Simulation summary

We ran r²SCAN-L on rutile-type cobalt(II) fluoride (remark: in its own antiferromagnetic order) and found that its total spin moment per formula unit is 0.00 μB.

When AgCuZnGeTe4 (space group I-4) is calculated with HSE06+D3, the total spin moment per formula unit is 0.00 μB.

When Au2CrF6 (space group P42/mnm) is calculated with PBE+U (remark: another spin order may be lower), the total spin moment per formula unit is 2.00 μB.

When Zn(NO3)2 (space group R3) is calculated with r²SCAN+rVV10, the total spin moment per formula unit is 0.00 μB.

We ran DFT-LDA on LaMnSi2 (space group Cmcm) (remark: other calculations of this phase find no net moment) and found that its total spin moment per formula unit is 1.68 μB.

We ran r2SCAN meta-GGA on U6Ni (space group I4/mcm) and found that its total spin moment per formula unit is 1.56 μB.

When indium(I) bromide (space group Fm-3m) is calculated with optB86b-vdW, the total spin moment per formula unit is 0.00 μB.

We ran r²SCAN+U on Zn3MnO4 (space group P3m1) and found that its total spin moment per formula unit is 0.00 μB.

When Ni3Pd (space group C2/m) is calculated with WC, the total spin moment per formula unit is 2.33 μB.

We ran LAK on RbKNaCuF6 (space group F-43m) (remark: another spin order may be lower) and found that its total spin moment per formula unit is 2.0 μB.

When AgAuZn2 (space group Fm-3m) is calculated with r2SCAN meta-GGA, the total spin moment per formula unit is 0.00 μB.

When AgCrGeS4 (space group P2/m) is calculated with r2SCAN meta-GGA, the total spin moment per formula unit is 0.00 μB.

We ran r2SCAN meta-GGA on BiMg2VO6 (space group Pnma) and found that its total spin moment per formula unit is 0.00 μB.

We ran HSE06 hybrid DFT on GeV2O7 (space group Pa-3) and found that its total spin moment per formula unit is 0.00 μB.

We ran r2SCAN meta-GGA on Mn2As3 (space group R-3c) and found that its total spin moment per formula unit is 0.00 μB.

When Mn3Ir (space group Pm-3m) is calculated with r2SCAN meta-GGA, the total spin moment per formula unit is 12.48 μB.

When FePd3Ni4 (space group I4/mmm) is calculated with DFT-LDA (remark: another spin order may be lower), the total spin moment per formula unit is 6.20 μB.

When CoNi4 (space group I4/mmm) is calculated with r²SCAN+rVV10, the total spin moment per formula unit is 4.76 μB.

We ran HSE06 hybrid DFT on CsCl-type ruthenium aluminide and found that its total spin moment per formula unit is 0.2 μB.

We ran r2SCAN meta-GGA on europium dicarbide (space group I4/mmm) (remark: other calculations of this phase find no net moment) and found that its total spin moment per formula unit is 6.82 μB.

We ran HSEsol on Cr2Se2ClI (space group Pmm2) and found that its total spin moment per formula unit is 6.0 μB.

When BaSr2AgCl8 (space group P-1) is calculated with r²SCAN+rVV10, the total spin moment per formula unit is 0.00 μB.

We ran r2SCAN meta-GGA on Sc4In3 (space group R-3) and found that its total spin moment per formula unit is 0.00 μB.

When HfCo2Be (space group Fm-3m) is calculated with r2SCAN meta-GGA, the total spin moment per formula unit is 0.00 μB.

We ran r²SCAN+rVV10 on Rh2IrPt4Cu2 (space group I4/mmm) and found that its total spin moment per formula unit is 0.00 μB.

When ScMnSi (space group P-62m) is calculated with r2SCAN meta-GGA, the total spin moment per formula unit is 0.00 μB.

We ran r²SCAN+U on VO2 (space group Imm2) and found that its total spin moment per formula unit is 0.00 μB.

When ZnSc2Ga2O7 (space group P3m1) is calculated with r2SCAN meta-GGA, the total spin moment per formula unit is 0.00 μB.

When Sr2Ga3SnH3 (space group P3m1) is calculated with r²SCAN+rVV10, the total spin moment per formula unit is 0.00 μB.

We ran r2SCAN meta-GGA on CsCu2VSe4 (space group Pma2) and found that its total spin moment per formula unit is 0.00 μB.

When Fe3CoNi3 (space group Imm2) is calculated with r2SCAN meta-GGA (remark: another spin order may be lower), the total spin moment per formula unit is 12.13 μB.

When SrCrF6 (space group R-3) is calculated with DFT (PBEsol) (remark: doubtful: it relaxed to a cell whose proportions differ from the given one's by over 8%), the total spin moment per formula unit is 2.0 μB.